Calculated properties

1. Au (111) bonded to B-terminated ScB₂ (0001) (aluminium diboride type): r2SCAN+rVV10 reversible work per unit area to separate the interface into two free surfaces 2.60 J/m2, θc 0 deg, vertical distance across the interface 2.11 angstrom